Simulation summary

According to HSE06 hybrid DFT, Al<sub>3</sub>GaLa<sub>2</sub> (Pmm2, No. 25) has a cell volume (6 atoms) of 150.4 Å³.
At the HSE06 hybrid DFT level, CuGePSe (R3m, No. 160) shows a volume of the unit cell (hexagonal axes) of 245.5 Å³ and a number of atoms in the cell of 12.
According to r2SCAN meta-GGA, N<sub>2</sub>UZr (R-3m, No. 166) has a volume of the unit cell (hexagonal axes, 12 atoms) of 160.2 Å³ and a volume per atom of 13.35 Å³.
At the PET-MAD-S 1.6 (machine-learned potential) level, CaF<sub>6</sub>K<sub>2</sub>Zn (P4/mmm, No. 123) shows a unit cell volume (10 atoms) of 152.6 Å³ and a volume per atom of 15.26 Å³.
At the r²SCAN+rVV10 level, GaSnTe (R-3m, No. 166) shows a conventional cell volume (hexagonal axes) of 578.9 Å³, a number of formula units Z of 6 and a volume per atom of 32.16 Å³.
At the PET-OMAD-S (machine-learned potential) level, Al<sub>4</sub>As<sub>2</sub>PSb (Pm, No. 6) shows a volume of the conventional unit cell of 189.0 Å³ and a number of formula units Z of 1.
According to MACE-MPA-0 (machine-learned potential), HgSe<sub>2</sub>Zn (P2, No. 3) has a volume of the unit cell (12 atoms) of 291.9 Å³ and a volume per atom of 24.32 Å³.
According to DFT (PBE), InAlPBi (Cm) has a volume of the conventional unit cell of 237.1 Å³ and a number of atoms in the cell of 8.
At the r2SCAN meta-GGA level, SiY<sub>2</sub> (Amm2, No. 38) shows a unit cell volume (Z = 10) of 788.7 Å³ and a volume per atom of 26.29 Å³.
According to DFT (PBEsol), Ca<sub>2</sub>GeS<sub>3</sub> (C2/c, No. 15) has a unit cell volume (24 atoms) of 521.5 Å³.
According to DFT (PBEsol), YbVO4 (I41/amd) has a unit cell volume of 302.0 Å³, a number of atoms in the cell of 24 and a volume per atom of 12.58 Å³.
At the DFT (PBEsol) level, AgInSc (Pm, No. 6) (remark: doubtful: it relaxed to a cell whose proportions differ from the given one's by over 8%) shows a conventional cell volume of 60.64 Å³ and a number of formula units Z of 1.
According to PET-OMat-S (machine-learned potential), As<sub>2</sub>Cd<sub>4</sub>S (P3m1, No. 156) has a unit cell volume (7 atoms) of 213.1 Å³.
According to GFN1-xTB (tight binding), Ga<sub>3</sub>InO<sub>6</sub> (Cm, No. 8) has a unit cell volume of 250.9 Å³, a number of atoms in the cell of 20 and a volume per atom of 12.55 Å³.
At the MACE-MPA-0+D3(BJ) (machine-learned potential) level, Cu<sub>3</sub>S<sub>3</sub>SeV (R3m, No. 160) shows a unit cell volume (hexagonal axes, 24 atoms) of 462.7 Å³.
According to DFT (PBEsol), Al<sub>2</sub>IrLa (R3m, No. 160) has a volume of the conventional unit cell (hexagonal axes, 12 atoms) of 256.9 Å³.
At the r2SCAN meta-GGA level, Sc6OsTe2 (P-62m) shows a unit cell volume of 200.0 Å³, a number of formula units Z of 1 and a volume per atom of 22.22 Å³.
At the DFT (PBE) level, Na<sub>2</sub>PtSi<sub>2</sub> (P-3m1, No. 164) shows a volume of the conventional unit cell (5 atoms) of 147.9 Å³.
At the r2SCAN meta-GGA level, CsKS (R-3m) shows a cell volume (hexagonal axes, 18 atoms) of 715.1 Å³.
According to r2SCAN meta-GGA, HoRh<sub>2</sub>Si<sub>2</sub> (I4/mmm, No. 139) has a unit-cell volume of 160.8 Å³ and a number of atoms in the cell of 10.
According to DFT (PBEsol), MnP<sub>2</sub>Rb<sub>2</sub>S<sub>6</sub> (P2<sub>1</sub>/c, No. 14) has a cell volume of 552.9 Å³ and a number of atoms in the cell of 22.
According to HSE06 hybrid DFT, Ti3RhCo2Ir6 (P2/m) has a cell volume of 161.2 Å³, a number of atoms in the cell of 12 and a volume per atom of 13.44 Å³.
At the r²SCAN+rVV10 level, Li2SnSe3 (Imm2) shows a cell volume of 301.4 Å³ and a number of atoms in the cell of 12.
At the PET-OMAD-S (machine-learned potential) level, GeIr<sub>6</sub>Si<sub>2</sub> (P-6, No. 174) shows a unit cell volume (Z = 1) of 126.5 Å³.
According to PET-MAD-S 1.6 (machine-learned potential), MoS<sub>6</sub>Se<sub>2</sub>Sn<sub>3</sub> (C2/m, No. 12) has a unit cell volume (24 atoms) of 585.6 Å³.
According to r²SCAN+rVV10, NaPS<sub>2</sub>Sc<sub>2</sub> (P-3m1, No. 164) has a cell volume (Z = 1) of 116.9 Å³ and a volume per atom of 19.49 Å³.
According to DFT (PBEsol), CdMgTe<sub>2</sub> (P-4m2, No. 115) has a cell volume of 135.2 Å³ and a number of formula units Z of 1.
According to rigid-ion Morse (force field), GeMg<sub>4</sub>O<sub>8</sub>Si (P3m1, No. 156) has a cell volume (14 atoms) of 155.3 Å³ and a volume per atom of 11.10 Å³.
At the MACE-MPA-0 (machine-learned potential) level, Nd<sub>2</sub>O<sub>2</sub>Te (P-3m1, No. 164) shows a cell volume V of 107.0 Å³ and a number of formula units Z of 1.
At the r²SCAN+rVV10 level, chalcopyrite-ordered As<sub>2</sub>GaIn shows a unit-cell volume of 402.2 Å³ and a number of formula units Z of 4.
At the DFT (PBEsol) level, AsNb<sub>5</sub>P<sub>5</sub>Ta (Cm, No. 8) shows a volume of the conventional unit cell of 379.1 Å³ and a number of formula units Z of 2.
At the DFT (PBEsol) level, Ba<sub>9</sub>In<sub>4</sub> (I4/m, No. 87) shows a unit cell volume of 1108 Å³ and a number of formula units Z of 2.